We ran AM05 on chalcopyrite CuFeS2 (remark: in its own antiferromagnetic order) and found that its magnetic moment is 0.0 μB per atom.

When La3Co2Zn9 in Immm is calculated with r²SCAN, the magnetic moment is 0.0 μB per atom.

When Hf3V2Ga3 in P63/mcm is calculated with r²SCAN, the magnetic moment is 0.0 μB per atom.

We ran r²SCAN on tetragonal Mg2HgZnSe4 in I-42m and found that its magnetic moment is 0.0 μB per atom.